Calculated properties

Q: What does r2SCAN+SOC give for electrons in Ba2CaPd3O6 (space group Fmmm)?
A: The (S²σ/τ)_max at T = 300 K is 19 ×10¹⁰ W/(m K² s), the (S²σ/τ)_max at T = 600 K is 19 ×10¹⁰ W/(m K² s) and the (S²σ/τ)_max at T = 900 K is 17 ×10¹⁰ W/(m K² s).

Q: What does r2SCAN+SOC give for p-type carriers in cubic MgKBO3 (space group P213, no. 198) (remark: The holes are so heavy that they may hop rather than move in bands, which the calculation assumes)?
A: The (S²σ/τ)_max at T = 300 K is 16 ×10¹⁰ W/(m K² s), the (S²σ/τ)_max at T = 600 K is 15 ×10¹⁰ W/(m K² s) and the (S²σ/τ)_max at T = 900 K is 14 ×10¹⁰ W/(m K² s).

Q: What does HSE06+SOC give for p-type carriers in tetragonal BeCd3S4 (space group I-42m, no. 121)?
A: The (S²σ/τ)_max at T = 300 K is 17 ×10¹⁰ W/(m K² s), the (S²σ/τ)_max at T = 600 K is 51 ×10¹⁰ W/(m K² s) and the (S²σ/τ)_max at T = 900 K is 78 ×10¹⁰ W/(m K² s).

Q: What does r2SCAN+SOC give for holes in AuSbO3 (space group C2/m) (remark: The undoped crystal's own electrons and holes change the coefficient by 10 μV/K or more up to 10²⁰ per cm³ at 300 K, up to 10²⁰ at 600 K and up to 10²¹ at 900 K, and the second set's often at heavier doping and lower temperature too. Those values, of which some even have their sign reversed, hang on the overlap, and on giving electrons and holes the same relaxation time. r2SCAN can close a real gap. HSE06 gives these bands a gap of 0.44 eV)?
A: The (S²σ/τ)_max at T = 300 K is 3.8 ×10¹⁰ W/(m K² s), the (S²σ/τ)_max at T = 600 K is 10 ×10¹⁰ W/(m K² s) and the (S²σ/τ)_max at T = 900 K is 16 ×10¹⁰ W/(m K² s).